Simulation summary

Cr2GaN MAX phase; MACE-MPA-0 (machine-learned potential); unit cell volume (Z = 2): 87.73 Å³; volume per atom: 10.97 Å³
orthorhombic Ga1 Mo6 Ti1 (Amm2, orthorhombic); r²SCAN+SOC; unit cell volume (Z = 2): 249.2 Å³; volume per atom: 15.57 Å³
orthorhombic O16 Si3 Sn9 (C222, orthorhombic); GGA-PBEsol; unit cell volume: 799.2 Å³; number of atoms in the cell: 56; volume per atom: 14.27 Å³
monoclinic P4 Sr3 Y2 (C2/c, monoclinic); r²SCAN; unit cell volume: 1112 Å³; number of formula units Z: 4; volume per atom: 30.89 Å³
cubic Au1 In1 Pt1 Yb1 (F-43m, cubic); GGA-PBEsol; unit cell volume (Z = 4): 309.6 Å³
MnO (P21/c); r²SCAN+U; unit cell volume: 111.4 Å³; number of formula units Z: 4
YMoF6 (R-3); r²SCANh; unit cell volume (hexagonal axes, Z = 3): 446.6 Å³
beta-Ga2Se3 (Cc); SevenNet-0 (machine-learned potential); unit cell volume (Z = 4): 520.6 Å³; volume per atom: 26.03 Å³
monoclinic Cu2 Na1 S6 Sc1 Sr1 Ti1 (P21, monoclinic); r²SCAN; unit cell volume (Z = 2): 458.6 Å³
WIn2AsO8 (Cmmm); r²SCAN; unit cell volume (Z = 2): 280.6 Å³
trigonal Al1 As6 Ga2 In3 (P3m1, trigonal); PET-MAD-S 1.6 (machine-learned potential); unit cell volume: 614.9 Å³; number of atoms in the cell: 24
K2ReCl5F (I4mm); r²SCAN+rVV10; unit cell volume: 441.9 Å³; number of atoms in the cell: 18
trigonal Al2 As1 P1 (P3m1, trigonal); LDA; unit cell volume (4 atoms): 84.54 Å³; volume per atom: 21.14 Å³
tetragonal Pd1 Sb3 Ta2 (P-4m2, tetragonal); LDA; unit cell volume: 117.6 Å³; number of atoms in the cell: 6; volume per atom: 19.59 Å³
CuInTe2 (I-42d); r²SCAN; unit cell volume (Z = 4): 484.5 Å³
tetragonal Nb1 Pt6 Y1 (P4/mmm, tetragonal); r²SCAN; unit cell volume (Z = 1): 131.4 Å³; volume per atom: 16.43 Å³
monoclinic Br8 Sn3 (P21/c, monoclinic); LDA; unit cell volume (22 atoms): 639.2 Å³
Ca3ZnO4 (Cmmm); AM05; unit cell volume (16 atoms): 202.9 Å³
NaAgHg2Cl6 (C2/c); r²SCAN+rVV10; unit cell volume: 1034 Å³; number of atoms in the cell: 40
RuIr2 (P-3m1); PET-OMat-S (machine-learned potential); unit cell volume: 42.79 Å³; number of formula units Z: 1
scheelite-type ZrGeO4; SevenNet-0 (machine-learned potential); unit cell volume: 260.3 Å³; number of atoms in the cell: 24
trigonal Cd1 Hg1 S1 Te1 (P3m1, trigonal); RPBE; unit cell volume: 131.5 Å³; number of formula units Z: 1
In2AlAs3 (I-4m2); r²SCAN; unit cell volume (Z = 2): 317.4 Å³; volume per atom: 26.45 Å³
ilmenite-type ZnSiO3 (R-3); MACE-MPA-0 (machine-learned potential); unit cell volume (hexagonal axes): 279.9 Å³; number of formula units Z: 6
monoclinic C5 Ta2 Zr4 (C2/m, monoclinic); MACE-MPA-0 (machine-learned potential); unit cell volume (Z = 2): 295.5 Å³
rhombohedral Cs3 Pa3 S8 U1 (R-3m, rhombohedral); r²SCAN+rVV10; unit cell volume (hexagonal axes): 1389 Å³; number of formula units Z: 3; volume per atom: 30.86 Å³
trigonal Br6 Ca1 La1 Na1 (P3, trigonal); MACE-MPA-0 (machine-learned potential); unit cell volume: 259.1 Å³; number of formula units Z: 1
tetragonal Ag2 Cl5 Cs3 (P-4m2, tetragonal); r²SCAN+rVV10; unit cell volume: 307.3 Å³; number of formula units Z: 1
hexagonal Bi3 C7 K1 (P6/m, hexagonal); r²SCAN+rVV10; unit cell volume: 415.6 Å³; number of formula units Z: 2
cubic GaP; GGA-PBE; unit cell volume (8 atoms): 167.9 Å³
orthorhombic Ba1 Ga2 In2 Mg4 Sr1 (Amm2, orthorhombic); GGA-PBEsol; unit cell volume (20 atoms): 524.7 Å³
zinc-blende SiGe (F-43m); MS2; unit cell volume: 171.4 Å³; number of formula units Z: 4